DFT results

Crystal & Space group & Theory & Remark & Result \\
\hline
Ge1 Si2 W6 & P-62m & TM & - & unit cell volume (9 atoms) 133.1 Å³ \\
Ca1 Cd1 O3 Te1 V1 & P21 & DFT (r2SCAN) & - & unit cell volume (Z = 6) 849.2 Å³ \\
I1 Lu1 S1 & Pmmn & r2SCAN+rVV10 & - & unit cell volume 192.7 Å³; number of formula units Z 2 \\
KNaHgTe2 & I-4m2 & DFT (r2SCAN) & - & unit cell volume (10 atoms) 336.4 Å³ \\
Ir1 Ni1 & P4/mmm & PET-OMat-S (machine-learned potential) & - & unit cell volume 25.44 Å³; number of atoms in the cell 2 \\
RbBiSiTe4 & P21/m & r2SCAN+rVV10 & - & unit cell volume (14 atoms) 507.5 Å³ \\
Cd1 Ga1 In1 O4 & Cmcm & DFT (r2SCAN) & - & unit cell volume 359.2 Å³; number of atoms in the cell 28 \\
Sc18CO6N11 & Pmm2 & DFT (r2SCAN) & - & unit cell volume (36 atoms) 406.4 Å³ \\
As1 Fe1 Ir1 & P-62m & DFT (LDA) & - & unit cell volume (Z = 3) 123.8 Å³ \\
WC-type vanadium(III) nitride & - & PET-OMAD-S (machine-learned potential) & - & unit cell volume (Z = 1) 16.66 Å³ \\
Ge5 Sb3 & Pm-3m & hybrid DFT (HSE06) & - & unit cell volume (8 atoms) 183.3 Å³; volume per atom 22.92 Å³ \\
Au7 Ca3 Si4 & Imm2 & DFT (r2SCAN) & - & unit cell volume (28 atoms) 532.3 Å³; volume per atom 19.01 Å³ \\
dipalladium silicide & Fm-3m & PET-OMat-S (machine-learned potential) & - & unit cell volume (12 atoms) 187.8 Å³ \\
Ca3SnCl8 & P3m1 & DFT (LDA) & - & unit cell volume 310.2 Å³; number of atoms in the cell 12 \\
MgCd3Te4 & Pm-3m & PBEsol+SOC & - & unit cell volume 214.6 Å³; number of formula units Z 1 \\
B2 C1 S1 & I-42d & DFT-PBEsol & - & unit cell volume 139.4 Å³; number of atoms in the cell 16 \\
RbLi2Bi & Fm-3m & r2SCAN+D3(BJ) & - & unit cell volume 416.1 Å³; number of atoms in the cell 16 \\
ZrTaCSn & P-3m1 & DFT-PBEsol & - & unit cell volume (Z = 2) 131.2 Å³; volume per atom 16.41 Å³ \\
Al1 Ga2 N8 Nb3 & Pm & SevenNet-l3i5 (machine-learned potential) & - & unit cell volume 207.4 Å³; number of formula units Z 1 \\
SC16 gallium monoarsenide & - & DFT (r2SCAN) & - & unit cell volume (Z = 8) 337.3 Å³ \\
MoI2 & Cmce & PET-OMATPES (a learned potential that was trained on r2SCAN), at its own relaxed structure and not DFT's & - & unit cell volume (72 atoms) 2686 Å³; volume per atom 37.31 Å³ \\
O8 Sn1 Sr6 & Fm-3m & hybrid DFT (HSE06) & - & unit cell volume 1036 Å³; number of atoms in the cell 60; volume per atom 17.27 Å³ \\
Co3Ni2BeGe3 & P63/mcm & DFT (r2SCAN) & - & unit cell volume (18 atoms) 200.9 Å³ \\
TlYS2 & P63/mmc & DFT (r2SCAN) & - & unit cell volume 212.1 Å³; number of atoms in the cell 8 \\
Mg1 O6 Sn1 Zr2 & P21/c & r2SCAN+rVV10 & - & unit cell volume 1012 Å³; number of formula units Z 8 \\
Cl6 Hg1 K1 Rh1 & P-31c & r2SCAN+rVV10 & - & unit cell volume (18 atoms) 488.2 Å³ \\
C2 Ge1 Sn1 Zr2 & I-4m2 & DFT-PBEsol & - & unit cell volume 227.2 Å³; number of formula units Z 2 \\
normal spinel Mg2TiO4 & Fd-3m & r2SCAN+U & - & unit cell volume (56 atoms) 589.7 Å³; volume per atom 10.53 Å³ \\
Bi1 C1 Hf2 & P63/mmc & optPBE-vdW & - & unit cell volume (8 atoms) 147.9 Å³; volume per atom 18.48 Å³ \\
Al1 Ba1 H5 & P21 & DFT (r2SCAN) & - & unit cell volume (14 atoms) 166.0 Å³ \\
Cd2Zn3S2Te3 & R3m & DFT-PBEsol & - & unit cell volume (hexagonal axes) 799.3 Å³; number of atoms in the cell 30 \\
Al1 Ti4 W5 & P4/mmm & SevenNet-0 (machine-learned potential) & doubtful: it relaxed to a cell whose proportions differ from the given one's by over 8% & unit cell volume (Z = 1) 157.1 Å³ \\